First-principles data

| compound | symmetry | functional | calculated density [g/cm^3] | N(E_F) [per eV per atom] |
|---|---|---|---|---|
| LaSbTe | Pnma | rev-vdW-DF2 | 6.95 | 0.178 |